Bi2 Ga4 O9 (space group Pbam, No. 55), n-type carriers by HSE06+SOC → 300 K Seebeck coefficient when doped to 1e+18 carriers per cubic centimeter -461 μV K⁻¹, 300 K Seebeck coefficient when doped to 1e+19 carriers per cubic centimeter -267 μV K⁻¹, 300 K Seebeck coefficient when doped to 1e+20 carriers per cubic centimeter -104 μV K⁻¹, 300 K Seebeck coefficient when doped to 1e+21 carriers per cubic centimeter -30 μV K⁻¹
In1 S6 Sb3 (space group P2<sub>1</sub>/m, No. 11), mobile holes (h⁺) by r²SCAN+SOC (remark: The undoped crystal's own electrons and holes change the coefficient by 10 μV/K or more up to 10¹⁸ per cm³ at 900 K, and the second set's often at heavier doping and lower temperature too. Those values hang on the gap, and on giving electrons and holes the same relaxation time. r2SCAN usually makes a gap too narrow. HSE06 gives these bands a gap of 1.73 eV) → 300 K Seebeck coefficient when doped to 1e+18 carriers per cubic centimeter 613 μV K⁻¹, 300 K Seebeck coefficient when doped to 1e+19 carriers per cubic centimeter 415 μV K⁻¹, 300 K Seebeck coefficient when doped to 1e+20 carriers per cubic centimeter 222 μV K⁻¹, 300 K Seebeck coefficient when doped to 1e+21 carriers per cubic centimeter 61 μV K⁻¹
ordered SrTe<sub>0.8</sub>S<sub>0.2</sub> (space group I4/mmm, No. 139), mobile holes (h⁺) by HSE06+SOC → 300 K Seebeck coefficient when doped to 1e+18 carriers per cubic centimeter 408 μV K⁻¹, 300 K Seebeck coefficient when doped to 1e+19 carriers per cubic centimeter 217 μV K⁻¹, 300 K Seebeck coefficient when doped to 1e+20 carriers per cubic centimeter 76 μV K⁻¹, 300 K Seebeck coefficient when doped to 1e+21 carriers per cubic centimeter 27 μV K⁻¹
Cu2HgGeSeS3 (space group Cm), holes by HSE06+SOC → 300 K Seebeck coefficient when doped to 1e+18 carriers per cubic centimeter 484 μV K⁻¹, 300 K Seebeck coefficient when doped to 1e+19 carriers per cubic centimeter 293 μV K⁻¹, 300 K Seebeck coefficient when doped to 1e+20 carriers per cubic centimeter 148 μV K⁻¹, 300 K Seebeck coefficient when doped to 1e+21 carriers per cubic centimeter 62 μV K⁻¹
cesium uranate (Cs<sub>2</sub>UO<sub>4</sub>) (space group I4/mmm, No. 139), mobile holes (h⁺) by HSE06+SOC → 300 K Seebeck coefficient when doped to 1e+18 carriers per cubic centimeter 546 μV K⁻¹, 300 K Seebeck coefficient when doped to 1e+19 carriers per cubic centimeter 350 μV K⁻¹, 300 K Seebeck coefficient when doped to 1e+20 carriers per cubic centimeter 171 μV K⁻¹, 300 K Seebeck coefficient when doped to 1e+21 carriers per cubic centimeter 77 μV K⁻¹
strontium hexafluorozirconate (SrZrF<sub>6</sub>) (space group Cmme, No. 67), mobile holes (h⁺) by r²SCAN+SOC → 300 K Seebeck coefficient when doped to 1e+18 carriers per cubic centimeter 700 μV K⁻¹, 300 K Seebeck coefficient when doped to 1e+19 carriers per cubic centimeter 502 μV K⁻¹, 300 K Seebeck coefficient when doped to 1e+20 carriers per cubic centimeter 309 μV K⁻¹, 300 K Seebeck coefficient when doped to 1e+21 carriers per cubic centimeter 146 μV K⁻¹
Sb2 Se1 Te2 (space group R3m, No. 160), n-type carriers by HSE06+SOC → 300 K Seebeck coefficient when doped to 1e+18 carriers per cubic centimeter -284 μV K⁻¹, 300 K Seebeck coefficient when doped to 1e+19 carriers per cubic centimeter -129 μV K⁻¹, 300 K Seebeck coefficient when doped to 1e+20 carriers per cubic centimeter -68 μV K⁻¹
BiSbF8 (space group P21/m), holes by r²SCAN+SOC (remark: The holes are so heavy that they may hop rather than move in bands, which the calculation assumes) → 300 K Seebeck coefficient when doped to 1e+18 carriers per cubic centimeter 720 μV K⁻¹, 300 K Seebeck coefficient when doped to 1e+19 carriers per cubic centimeter 521 μV K⁻¹, 300 K Seebeck coefficient when doped to 1e+20 carriers per cubic centimeter 324 μV K⁻¹, 300 K Seebeck coefficient when doped to 1e+21 carriers per cubic centimeter 137 μV K⁻¹
Ge1 K1 S4 Y1 (space group P2<sub>1</sub>, No. 4), n-type carriers by HSE06+SOC → 300 K Seebeck coefficient when doped to 1e+18 carriers per cubic centimeter -595 μV K⁻¹, 300 K Seebeck coefficient when doped to 1e+19 carriers per cubic centimeter -397 μV K⁻¹, 300 K Seebeck coefficient when doped to 1e+20 carriers per cubic centimeter -209 μV K⁻¹, 300 K Seebeck coefficient when doped to 1e+21 carriers per cubic centimeter -62 μV K⁻¹
MnAlSi (space group Pnma), electrons by r²SCAN+SOC (remark: The undoped crystal's own electrons and holes change the coefficient by 10 μV/K or more up to 10¹⁸ per cm³ at 600 K and up to 10¹⁹ at 900 K, and the second set's often at heavier doping and lower temperature too. Those values hang on the gap, and on giving electrons and holes the same relaxation time) → 300 K Seebeck coefficient when doped to 1e+18 carriers per cubic centimeter -678 μV K⁻¹, 300 K Seebeck coefficient when doped to 1e+19 carriers per cubic centimeter -481 μV K⁻¹, 300 K Seebeck coefficient when doped to 1e+20 carriers per cubic centimeter -290 μV K⁻¹, 300 K Seebeck coefficient when doped to 1e+21 carriers per cubic centimeter -128 μV K⁻¹
vanadium nitride (VN) (space group I4<sub>1</sub>md, No. 109), n-type carriers by HSE06+SOC → 300 K Seebeck coefficient when doped to 1e+18 carriers per cubic centimeter -582 μV K⁻¹, 300 K Seebeck coefficient when doped to 1e+19 carriers per cubic centimeter -389 μV K⁻¹, 300 K Seebeck coefficient when doped to 1e+20 carriers per cubic centimeter -203 μV K⁻¹, 300 K Seebeck coefficient when doped to 1e+21 carriers per cubic centimeter -78 μV K⁻¹
Cd4 S1 Se1 Te2 (space group I-42m, No. 121), mobile holes (h⁺) by HSE06+SOC → 300 K Seebeck coefficient when doped to 1e+18 carriers per cubic centimeter 387 μV K⁻¹, 300 K Seebeck coefficient when doped to 1e+19 carriers per cubic centimeter 211 μV K⁻¹, 300 K Seebeck coefficient when doped to 1e+20 carriers per cubic centimeter 107 μV K⁻¹, 300 K Seebeck coefficient when doped to 1e+21 carriers per cubic centimeter 41 μV K⁻¹